Calculated properties

crystal	symmetry	case	theory	result
Br4 Nb1 O1 Tl1	C2	free holes	HSE06+SOC	maximum power factor per unit relaxation time (PF/τ) at 300 K 4.6 ×10¹⁰ W/(m K² s); maximum power factor per unit relaxation time (PF/τ) at 600 K 15 ×10¹⁰ W/(m K² s); maximum power factor per unit relaxation time (PF/τ) at 900 K 26 ×10¹⁰ W/(m K² s)
Lu1 Na1 Te2	P6₃/mmc	-	MACE-MPA-0 (machine-learned potential)	compression modulus 27 GPa